hexagonal SrCuP [P6_3/mmc, hexagonal] was studied in PET-MAD-S 1.6 (machine-learned potential), where its unit-cell volume (6 atoms) equals 124.1 Å³.

Within r2SCAN, tetragonal Mg3Pt12Sb [P4/mmm, tetragonal] is found to have a unit-cell volume (Z = 1) of 248.0 Å³ and a volume per atom of 15.50 Å³.

Within r2SCAN+rVV10, hexagonal CsNb3Ge5 [P6/mmm, hexagonal] is found to have a unit-cell volume (Z = 1) of 190.3 Å³.

trigonal ZrSeTe [P-3m1, trigonal] was studied in rVV10, where its unit-cell volume (Z = 2) equals 173.0 Å³.